Simulation summary

Task: estimate the HSE06 + spin-orbit coupling result for electrons in cubic BaLu$_{2}$O$_{4}$ (space group Fd$\bar{3}$m).
Answer: absolute Seebeck coefficient S(T = 600 K) at doping level N = 1e+18 cm⁻³ -469 μV/K, absolute Seebeck coefficient S(T = 600 K) at doping level N = 1e+19 cm⁻³ -274 μV/K and absolute Seebeck coefficient S(T = 600 K) at doping level N = 1e+20 cm⁻³ -108 μV/K

Task: estimate the HSE06 + spin-orbit coupling result for holes in CuGa3As2Se2 (space group P-4m2).
Answer: absolute Seebeck coefficient S(T = 600 K) at doping level N = 1e+18 cm⁻³ 588 μV/K, absolute Seebeck coefficient S(T = 600 K) at doping level N = 1e+19 cm⁻³ 392 μV/K, absolute Seebeck coefficient S(T = 600 K) at doping level N = 1e+20 cm⁻³ 212 μV/K and absolute Seebeck coefficient S(T = 600 K) at doping level N = 1e+21 cm⁻³ 82 μV/K